Simulation summary

[DFT-PBE] LaZrO2N (Pnma): density = 6.44 g/cm³, cohesive energy = 7.13 eV/atom
[DFT (r2SCAN)] Zr₂Al (Cmmm, no. 65): density = 5.67 g/cm³, energy above competing phases = 74 meV/atom, cohesive energy = 5.32 eV/atom, states at Fermi level = 0.86 per eV per atom; vs experimental value: Zr2Al (phase not stated): density = 5.654 g/cm³ (X-ray density)
[DFT (r2SCAN)] FeSeI (I2₁2₁2₁, no. 24): density = 4.41 g/cm³, cohesive energy = 3.10 eV/atom
[DFT-PBE] MoIrAl₂ (P4/nmm, no. 129): density = 9.67 g/cm³, energy above competing phases = 84 meV/atom, cohesive energy = 5.68 eV/atom, states at Fermi level = 0.43 per eV per atom
[DFT (r2SCAN)] Na2YTl (Fm-3m): density = 5.45 g/cm³, cohesive energy = 2.00 eV/atom, states at Fermi level = 0.208 per eV per atom
[DFT (r2SCAN)] YCo₂B₂ (I4/mmm, no. 139): density = 6.45 g/cm³, cohesive energy = 5.72 eV/atom, states at Fermi level = 0.30 per eV per atom
[r2SCAN+D4] rhombohedral SbI₃ (R3̄, no. 148): density = 4.94 g/cm³, energy above competing phases = -119 meV/atom; vs experimental value: density = 4.85 g/cm³ (299 K)
[vdW-DF3-opt2] rutile TiO₂: density = 4.23 g/cm³, energy above competing phases = 9 meV/atom; vs experimental value: density = 4.2 g/cm³ (rutile)
[DFT (r2SCAN)] Lu₂TiO₅ (C2/m, no. 12): density = 8.04 g/cm³
[r2SCAN+D4] LiBiS₂ (R3̄m, no. 166): density = 5.48 g/cm³, energy above competing phases = -6 meV/atom
[DFT (r2SCAN)] TaPtSi (Pnma): density = 14.84 g/cm³, energy above competing phases = -34 meV/atom, cohesive energy = 6.86 eV/atom, states at Fermi level = 0.48 per eV per atom
[DFT (r2SCAN)] RaAg₂S₂ (P3̄m1, no. 164): density = 6.66 g/cm³, energy above competing phases = 40 meV/atom, cohesive energy = 3.60 eV/atom